We ran r²SCANh on Mn2ZnAs2 [P-3m1] and found that its calculated lowest direct bandgap is 1.38 eV.

When monoclinic SrAgO₂ [#12] (+1.2% strain applied along the [001] axis) is calculated with DFT (r2SCAN) (remark: without LO-TO splitting), the ω_max(Γ) is 511 1/cm.

When Y2PtAuIn4 [Amm2] is calculated with DFT (r2SCAN), the V/N is 22.3 A^3/atom.

When cubic TaRh₂Cu [#225] is calculated with DFT (r2SCAN), the σ_abs/V for a small spherical nanoparticle in water at λ = 400–700 nm is 9.6 μm²/μm³ and the σ_abs/V for a small spherical nanoparticle in water at λ = 700–1350 nm is 4.0 μm²/μm³.

When tetragonal Ba₂MgAg₃Bi₄ [#115] is calculated with r²SCAN+rVV10, the N(EF) with SOC is 0.13 per eV per atom.

We ran DFT (r2SCAN) on CsLiN2H4S2O6 [P-1] and found that its conduction-band Fröhlich electron–phonon coupling constant is 3.91, its e⁻ polaron binding energy is 142 meV, its e⁻ polaron eff. mass is 1.3 m_0, its hole Fröhlich parameter αh is 15.9 and its average LO phonon energy is 34 meV.

When a statistically disordered mixed crystal of In₀.₉₃₃B₀.₀₆₇As [#216] is calculated with hybrid DFT (HSE06), the calculated band gap in the presence of spin-orbit coupling is 0.38 eV.

We ran DFT (r2SCAN) on tetragonal MnPt₂Ag [#123] and found that its ωp is 4.87 eV, its square root of the mean-square Fermi velocity is 6.00 ×10⁵ m/s, its electrical resistivity times electron MFP is 13.3 ×10⁻¹⁶ Ω m², its lowest plasma frequency ωp is 4.10 eV, its plasma frequency along the direction where it is highest is 5.22 eV and its ρλ product along the best axis is 11.7 ×10⁻¹⁶ Ω m².

We ran DFT (r2SCAN) on a (213̄0) slab of hexagonal NaGaSnP₂ [#186] and found that its γ_surf is 0.82 J/m².

When the (100) surface of MnFe4Al3 [I4/mmm] is calculated with DFT (r2SCAN), the γ_surf is 2.10 J/m².

We ran r²SCAN+rVV10 on monoclinic Y₄AsTe₂S [#10] and found that its interband ε2 at 3 eV is 4.5 and its interband ε2 at 5 eV is 8.9.

We ran DFT (r2SCAN) on orthorhombic Y₃Pt₄Al₄ [#71] and found that its interband ε2 at 0.5 eV is 84, its interband ε2 at 0.75 eV is 55, its interband ε2 at 1 eV is 34, its interband ε2 at 1.25 eV is 29, its interband ε2 at 1.5 eV is 25 and its interband ε2 at 2 eV is 15.